First-principles data

r2SCAN with HSE06 band edges gives O-site F in SrO3 (Aea2, orthorhombic) (Wyckoff position 8b at (0.12, 0.14, 0.62)) (remark: further charges may be stable; Its formation energy is below zero at every Fermi level, so either the crystal takes up this defect in bulk, or a competing phase that would limit it isn't listed) a ZPL of the conduction-band-to-defect transition (initial charge state 0) of 2.76 eV, a reorganisation energy λ for electron capture by a centre of charge 0 of 1.37 eV, a mean phonon energy ħω for electron capture at q = 0 of 75 meV, a classical barrier height Eb for radiationless electron capture at defect charge 0 of 0.35 eV, an emission maximum assuming radiative electron capture by a center of charge 0 of 1.39 eV and an emission linewidth at 300 K for electron capture by the 0 charge state of 0.80 eV. r2SCAN with HSE06 band edges gives Ni on Ga's site in Bi25GaO39 (P1) a ZPL (h⁺ capture at q = -1) of 1.92 eV, a lattice relaxation energy for hole capture by the -1 charge state of 0.87 eV, an average phonon energy for hole capture in charge state -1 of 53 meV, a lower bound on the Huang–Rhys factor S for hole capture in charge state -1 of 16.4 and a free-to-bound emission peak (radiative hole capture, initial q = -1) of 1.06 eV. r2SCAN+rVV10 with HSE06 band edges gives N on Se's site in CsYCdSe3 (Cmcm) (site 4c at 0 0.94 0.25) (remark: further charges may be stable) a ZPL of the conduction-band-to-defect transition (initial charge state 0) of 2.57 eV, a reorganisation energy λ for electron capture by a centre of charge 0 of 0.60 eV, a mean phonon energy ħω for electron capture at q = 0 of 21 meV, a lower limit on the Huang–Rhys factor for electron capture by a center of charge 0 of 28.7, a classical barrier height Eb for radiationless electron capture at defect charge 0 of 1.61 eV and an emission maximum assuming radiative electron capture by a center of charge 0 of 1.97 eV. r2SCAN with HSE06 band edges gives Ba-site K in Ba2ScO3F (I4mm, tetragonal) (site at 0 0 0, multiplicity 2, Wyckoff letter a) (remark: further charges may be stable) a ZPL of the conduction-band-to-defect transition (initial charge state 0) of 4.37 eV, a reorganisation energy λ for electron capture by a centre of charge 0 of 0.84 eV, a mean phonon energy ħω for electron capture at q = 0 of 54 meV, a lower limit on the Huang–Rhys factor for electron capture by a center of charge 0 of 15.5, a classical barrier height Eb for radiationless electron capture at defect charge 0 of 3.71 eV and an emission maximum assuming radiative electron capture by a center of charge 0 of 3.53 eV. r2SCAN with HSE06 band edges gives a N interstitial defect in monoclinic HfO2 (remark: further charges may be stable) a ZPL of the conduction-band-to-defect transition (initial charge state 0) of 3.25 eV, a reorganisation energy λ for electron capture by a centre of charge 0 of 1.36 eV, a mean phonon energy ħω for electron capture at q = 0 of 68 meV, a lower limit on the Huang–Rhys factor for electron capture by a center of charge 0 of 20.1, a classical barrier height Eb for radiationless electron capture at defect charge 0 of 0.65 eV and an emission maximum assuming radiative electron capture by a center of charge 0 of 1.89 eV. HSE gives Se-site F in 2H-WSe2 a ZPL of the conduction-band-to-defect transition (initial charge state +1) of 0.78 eV, a reorganisation energy λ for electron capture by a centre of charge +1 of 0.52 eV, a mean phonon energy ħω for electron capture at q = +1 of 19 meV, a lower limit on the Huang–Rhys factor for electron capture by a center of charge +1 of 27.2 and a classical barrier height Eb for radiationless electron capture at defect charge +1 of 0.03 eV. r2SCAN with HSE06 band edges gives O-site F in La4Si2O7Se3 (I41/amd, tetragonal) (32i position, fractional coordinates 0.12, 0.11, 0.04) a ZPL (h⁺ capture at q = -1) of 2.17 eV, a lattice relaxation energy for hole capture by the -1 charge state of 0.96 eV, an average phonon energy for hole capture in charge state -1 of 62 meV, a lower bound on the Huang–Rhys factor S for hole capture in charge state -1 of 15.5, a classical hole capture barrier (q = -1) of 0.38 eV and a free-to-bound emission peak (radiative hole capture, initial q = -1) of 1.20 eV. HSE gives O vacancy in ZnAl2O4 spinel (Fd-3m) (remark: further charges may be stable) a ZPL of the conduction-band-to-defect transition (initial charge state +2) of 3.09 eV, a reorganisation energy λ for electron capture by a centre of charge +2 of 1.54 eV, a mean phonon energy ħω for electron capture at q = +2 of 56 meV, a lower limit on the Huang–Rhys factor for electron capture by a center of charge +2 of 27.4, a classical barrier height Eb for radiationless electron capture at defect charge +2 of 0.39 eV and an emission maximum assuming radiative electron capture by a center of charge +2 of 1.55 eV. r2SCAN with HSE06 band edges gives Ga-site Bi in GaN (remark: further charges may be stable) a ZPL (h⁺ capture at q = 0) of 1.96 eV, a lattice relaxation energy for hole capture by the 0 charge state of 0.51 eV, an average phonon energy for hole capture in charge state 0 of 65 meV, a lower bound on the Huang–Rhys factor S for hole capture in charge state 0 of 7.9, a classical hole capture barrier (q = 0) of 1.01 eV and a free-to-bound emission peak (radiative hole capture, initial q = 0) of 1.44 eV. r2SCAN+rVV10 with HSE06 band edges gives Zn-site Fe in BaCaZnP2 (Cmc21, orthorhombic) a ZPL of the conduction-band-to-defect transition (initial charge state +1) of 0.69 eV, a reorganisation energy λ for electron capture by a centre of charge +1 of 0.23 eV, a mean phonon energy ħω for electron capture at q = +1 of 25 meV, a lower limit on the Huang–Rhys factor for electron capture by a center of charge +1 of 9.0, a classical barrier height Eb for radiationless electron capture at defect charge +1 of 0.23 eV and an emission maximum assuming radiative electron capture by a center of charge +1 of 0.46 eV. r2SCAN+rVV10 with HSE06 band edges gives Te on Zn's site in Zn5Te4S (Imm2) (site 2a at 0 0 0) a ZPL (h⁺ capture at q = -1) of 1.28 eV, a lattice relaxation energy for hole capture by the -1 charge state of 0.63 eV, an average phonon energy for hole capture in charge state -1 of 12 meV, a lower bound on the Huang–Rhys factor S for hole capture in charge state -1 of 52.1, a classical hole capture barrier (q = -1) of 0.17 eV and a free-to-bound emission peak (radiative hole capture, initial q = -1) of 0.66 eV. r2SCAN with HSE06 band edges gives a H interstitial defect in sulvanite (Cu3VS4) a ZPL of the conduction-band-to-defect transition (initial charge state +1) of 1.14 eV, a reorganisation energy λ for electron capture by a centre of charge +1 of 0.15 eV, a mean phonon energy ħω for electron capture at q = +1 of 59 meV, a classical barrier height Eb for radiationless electron capture at defect charge +1 of 1.67 eV, an emission maximum assuming radiative electron capture by a center of charge +1 of 0.99 eV and an emission linewidth at 300 K for electron capture by the +1 charge state of 0.24 eV. r2SCAN with HSE06 band edges predicts that N on O's site in Bi4Ti3O12 (Pc) (site 2a at 0.36 0.48 1.0) has a ZPL of the conduction-band-to-defect transition (initial charge state 0) of 2.72 eV, a reorganisation energy λ for electron capture by a centre of charge 0 of 0.77 eV, a mean phonon energy ħω for electron capture at q = 0 of 58 meV, a lower limit on the Huang–Rhys factor for electron capture by a center of charge 0 of 13.1, a classical barrier height Eb for radiationless electron capture at defect charge 0 of 1.25 eV and an emission maximum assuming radiative electron capture by a center of charge 0 of 1.95 eV. r2SCAN with HSE06 band edges predicts that Zr on Sc's site in Sc3GaO6 (R-3) (remark: further charges may be stable) has a ZPL (h⁺ capture at q = 0) of 5.43 eV, a lattice relaxation energy for hole capture by the 0 charge state of 0.79 eV, an average phonon energy for hole capture in charge state 0 of 76 meV, a lower bound on the Huang–Rhys factor S for hole capture in charge state 0 of 10.5, a classical hole capture barrier (q = 0) of 6.75 eV and a free-to-bound emission peak (radiative hole capture, initial q = 0) of 4.63 eV. r2SCAN with HSE06 band edges predicts that a Ta vacancy defect in M-LiTa3O8 (on the 8f position with (x, y, z) = (0.24, 0.09, 0.75)) has a ZPL (h⁺ capture at q = -3) of 2.53 eV. r2SCAN with HSE06 band edges gives F on O's site in Mg6GeO8 (Fm-3m) (site 24e at 0.23 0 0) a ZPL (h⁺ capture at q = -1) of 5.12 eV, a lattice relaxation energy for hole capture by the -1 charge state of 1.66 eV, an average phonon energy for hole capture in charge state -1 of 60 meV, a lower bound on the Huang–Rhys factor S for hole capture in charge state -1 of 27.8, a classical hole capture barrier (q = -1) of 1.80 eV and a free-to-bound emission peak (radiative hole capture, initial q = -1) of 3.46 eV. HSE predicts that Hf-site Nb in HfSiO4 (I41/amd, tetragonal) has a ZPL of the conduction-band-to-defect transition (initial charge state +1) of 3.63 eV, a reorganisation energy λ for electron capture by a centre of charge +1 of 0.95 eV, a mean phonon energy ħω for electron capture at q = +1 of 101 meV, a lower limit on the Huang–Rhys factor for electron capture by a center of charge +1 of 9.4, a classical barrier height Eb for radiationless electron capture at defect charge +1 of 1.89 eV and an emission maximum assuming radiative electron capture by a center of charge +1 of 2.68 eV. r2SCAN with HSE06 band edges gives N-site C in SrMg3SiN4 (I41/a, tetragonal) (on the 16f position with (x, y, z) = (0.05, 0.08, 0.2)) a ZPL of the conduction-band-to-defect transition (initial charge state 0) of 2.15 eV, a reorganisation energy λ for electron capture by a centre of charge 0 of 0.80 eV, a mean phonon energy ħω for electron capture at q = 0 of 64 meV, a lower limit on the Huang–Rhys factor for electron capture by a center of charge 0 of 12.6, a classical barrier height Eb for radiationless electron capture at defect charge 0 of 0.57 eV and an emission maximum assuming radiative electron capture by a center of charge 0 of 1.35 eV. r2SCAN with HSE06 band edges predicts that the O self-interstitial in clinopyroxene MgGeO3 (remark: further charges may be stable) has a ZPL (h⁺ capture at q = -2) of 2.70 eV, a lattice relaxation energy for hole capture by the -2 charge state of 1.06 eV, an average phonon energy for hole capture in charge state -2 of 54 meV, a lower bound on the Huang–Rhys factor S for hole capture in charge state -2 of 19.6, a classical hole capture barrier (q = -2) of 0.64 eV and a free-to-bound emission peak (radiative hole capture, initial q = -2) of 1.64 eV. r2SCAN+rVV10 with HSE06 band edges predicts that the Bi self-interstitial in LaBi3Se6 (P21/m, monoclinic) (remark: further charges may be stable) has a ZPL (h⁺ capture at q = +2) of 0.93 eV, a lattice relaxation energy for hole capture by the +2 charge state of 0.36 eV, an average phonon energy for hole capture in charge state +2 of 12 meV, a lower bound on the Huang–Rhys factor S for hole capture in charge state +2 of 28.7, a classical hole capture barrier (q = +2) of 0.23 eV and a free-to-bound emission peak (radiative hole capture, initial q = +2) of 0.57 eV. r2SCAN with HSE06 band edges predicts that Ta on Cu's site in sulvanite-type Cu3TaS4 (P-43m) has a ZPL of the conduction-band-to-defect transition (initial charge state +1) of 1.51 eV, a reorganisation energy λ for electron capture by a centre of charge +1 of 0.04 eV, an emission maximum assuming radiative electron capture by a center of charge +1 of 1.47 eV and an emission linewidth at 300 K for electron capture by the +1 charge state of 0.11 eV. r2SCAN+rVV10 with HSE06 band edges predicts that O-site N in Cs2O2 (Immm, orthorhombic) has a ZPL (h⁺ capture at q = -1) of 2.77 eV, a lattice relaxation energy for hole capture by the -1 charge state of 0.79 eV, an average phonon energy for hole capture in charge state -1 of 88 meV, a classical hole capture barrier (q = -1) of 1.24 eV, a free-to-bound emission peak (radiative hole capture, initial q = -1) of 1.98 eV and a full width at half maximum of the emission band at 300 K for hole capture at charge -1 of 0.64 eV. r2SCAN with HSE06 band edges gives Se-site N in ordered CuGa0.5Al0.5SeS (C2, monoclinic) (remark: further charges may be stable) a ZPL of the conduction-band-to-defect transition (initial charge state 0) of 1.72 eV, a reorganisation energy λ for electron capture by a centre of charge 0 of 0.13 eV, an emission maximum assuming radiative electron capture by a center of charge 0 of 1.59 eV and an emission linewidth at 300 K for electron capture by the 0 charge state of 0.19 eV. r2SCAN+rVV10 with HSE06 band edges predicts that the Sn self-interstitial in 1T-SnS2 (remark: further charges may be stable) has a ZPL of the conduction-band-to-defect transition (initial charge state +3) of 1.25 eV, a reorganisation energy λ for electron capture by a centre of charge +3 of 0.19 eV, a mean phonon energy ħω for electron capture at q = +3 of 32 meV, a lower limit on the Huang–Rhys factor for electron capture by a center of charge +3 of 5.9, a classical barrier height Eb for radiationless electron capture at defect charge +3 of 1.50 eV and an emission maximum assuming radiative electron capture by a center of charge +3 of 1.06 eV. r2SCAN with HSE06 band edges gives a B vacancy defect in Ca2B6O11 (P21/c, monoclinic) (on the 4e position, fractional coordinates 0.2, 0.24, 0.31) (remark: further charges may be stable) a ZPL of the conduction-band-to-defect transition (initial charge state -2) of 4.44 eV, a reorganisation energy λ for electron capture by a centre of charge -2 of 1.88 eV, a mean phonon energy ħω for electron capture at q = -2 of 92 meV, a lower limit on the Huang–Rhys factor for electron capture by a center of charge -2 of 20.5, a classical barrier height Eb for radiationless electron capture at defect charge -2 of 0.87 eV and an emission maximum assuming radiative electron capture by a center of charge -2 of 2.56 eV. r2SCAN with HSE06 band edges gives a Ga vacancy defect in ZnGa2O4 spinel a ZPL of the conduction-band-to-defect transition (initial charge state -2) of 1.76 eV, a reorganisation energy λ for electron capture by a centre of charge -2 of 1.07 eV, a mean phonon energy ħω for electron capture at q = -2 of 55 meV, a lower limit on the Huang–Rhys factor for electron capture by a center of charge -2 of 19.6, a classical barrier height Eb for radiationless electron capture at defect charge -2 of 0.11 eV and an emission maximum assuming radiative electron capture by a center of charge -2 of 0.69 eV. r2SCAN with HSE06 band edges gives O vacancy in Pr5Si2O8(SeO3)3F (P-1) (site 2i at 0.35 0.69 0.32) (remark: further charges may be stable) a ZPL (h⁺ capture at q = 0) of 3.19 eV, a lattice relaxation energy for hole capture by the 0 charge state of 1.16 eV, an average phonon energy for hole capture in charge state 0 of 55 meV, a lower bound on the Huang–Rhys factor S for hole capture in charge state 0 of 21.1, a classical hole capture barrier (q = 0) of 0.89 eV and a free-to-bound emission peak (radiative hole capture, initial q = 0) of 2.03 eV. r2SCAN+rVV10 with HSE06 band edges predicts that a H interstitial defect in orthorhombic MoO3 (remark: further charges may be stable) has a ZPL (h⁺ capture at q = 0) of 2.14 eV, a lattice relaxation energy for hole capture by the 0 charge state of 0.45 eV, an average phonon energy for hole capture in charge state 0 of 81 meV, a lower bound on the Huang–Rhys factor S for hole capture in charge state 0 of 5.5, a classical hole capture barrier (q = 0) of 1.61 eV and a free-to-bound emission peak (radiative hole capture, initial q = 0) of 1.69 eV. HSE gives Mn on Y's site in cubic Y2O3 (Ia-3) (site 8a at 0 0 0) a ZPL of the conduction-band-to-defect transition (initial charge state 0) of 3.05 eV, a reorganisation energy λ for electron capture by a centre of charge 0 of 1.65 eV, a mean phonon energy ħω for electron capture at q = 0 of 61 meV, a lower limit on the Huang–Rhys factor for electron capture by a center of charge 0 of 27.1, a classical barrier height Eb for radiationless electron capture at defect charge 0 of 0.30 eV and an emission maximum assuming radiative electron capture by a center of charge 0 of 1.40 eV. r2SCAN with HSE06 band edges predicts that a Mg antisite on the In site in AgMg2InS4 (I-42m, tetragonal) has a ZPL of the conduction-band-to-defect transition (initial charge state 0) of 2.15 eV. r2SCAN with HSE06 band edges predicts that O-site N in double perovskite NaCa2IO6 (on the 4e position, fractional coordinates 0.18, 0.17, 0.45) has a ZPL (h⁺ capture at q = -1) of 2.65 eV, a lattice relaxation energy for hole capture by the -1 charge state of 1.17 eV, an average phonon energy for hole capture in charge state -1 of 59 meV, a lower bound on the Huang–Rhys factor S for hole capture in charge state -1 of 19.9, a classical hole capture barrier (q = -1) of 0.46 eV and a free-to-bound emission peak (radiative hole capture, initial q = -1) of 1.47 eV. DD-RSH-CAM gives a Nb antisite on the In site in InNbO4 (P2/c, monoclinic) a ZPL (h⁺ capture at q = +1) of 4.10 eV, a lattice relaxation energy for hole capture by the +1 charge state of 1.06 eV, an average phonon energy for hole capture in charge state +1 of 86 meV, a lower bound on the Huang–Rhys factor S for hole capture in charge state +1 of 12.4, a classical hole capture barrier (q = +1) of 2.17 eV and a free-to-bound emission peak (radiative hole capture, initial q = +1) of 3.04 eV.